Simulation summary

In0.125Al0.875As/AlAs0.625Sb0.375 on In0.875Al0.125P(001)
functional: HSE06 + SOC
electron barrier from the first layer into the second: 0.130 eV
hole barrier from the first layer into the second: -0.341 eV
theoretical first layer's gap: 1.769 eV
theoretical second layer's gap: 1.558 eV

interface of AlN with AlGaN (25% Al) grown on GaN(0001)
functional: HSE06 + SOC
electron barrier from the first layer into the second: -1.093 eV
theoretical first layer's gap: 5.080 eV
theoretical second layer's gap: 3.683 eV